We ran MACE-MPA-0 (machine-learned potential) on SrAg3 (No. 59) and found that its unit cell volume is 201.2 Å³ and its number of formula units Z is 2.

We ran optB86b-vdW on 4Hb-TaS2 and found that its cell volume is 228.4 Å³ and its number of atoms in the cell is 12.

When CdSnSe2 (No. 187) is calculated with rVV10, the conventional cell volume is 276.8 Å³ and the number of formula units Z is 2.

We ran r²SCAN on AlF3 (No. 2) and found that its cell volume V (Z = 8) is 348.2 Å³.

When γ′-Ni3Al (No. 221) is calculated with GGA-PBEsol, the unit cell volume (Z = 1) is 43.60 Å³.

When CdZn2Te3 (Imm2) is calculated with HSEsol, the unit cell volume (12 atoms) is 357.8 Å³.

We ran LDA on In3PSb2 (No. 156) and found that its cell volume (6 atoms) is 185.7 Å³.

We ran r²SCAN on LiNb2Se4 (No. 58) and found that its volume of the unit cell is 289.1 Å³, its number of atoms in the cell is 14 and its volume per atom is 20.65 Å³.

We ran r²SCAN on Zn5SeS4 (I-4) and found that its unit-cell volume is 403.2 Å³ and its number of formula units Z is 2.

When Ba4CaTe5 (R-3m) is calculated with SevenNet-l3i5 (machine-learned potential), the unit-cell volume (hexagonal axes) is 1246 Å³ and the number of atoms in the cell is 30.

When Li3Pt2Bi2 (No. 122) is calculated with r²SCAN, the volume of the unit cell (Z = 4) is 521.6 Å³ and the volume per atom is 18.63 Å³.

When Pb3(AsO4)2 (No. 14) is calculated with r²SCAN, the cell volume is 400.1 Å³ and the number of atoms in the cell is 26.

When HfC2 (No. 191) is calculated with GGA-PBE, the cell volume V (3 atoms) is 29.20 Å³.

When LaHf2Ir2 (No. 139) is calculated with r²SCAN, the unit-cell volume (10 atoms) is 224.1 Å³.

When Sr2NiPtO6 (No. 164) is calculated with mBEEF, the unit cell volume (Z = 1) is 132.7 Å³ and the volume per atom is 13.27 Å³.

When MgLi2SnS4 (No. 121) is calculated with r²SCAN, the unit cell volume is 351.5 Å³ and the number of formula units Z is 2.